Crystal & Symmetry & Theory & Result & expt. \\
\hline
monoclinic LiSO$_3$Cl(11$\bar{2}$) slab & No. 12 & r2SCAN & E$_{surf}$ 0.10 J m-2 & - \\
trigonal Bi$_4$GeTe$_7$ & No. 164 & HSEsol & a 4.318 Å; lattice parameter c 24.167 Å & a = 4.352 Å (hexagonal) \\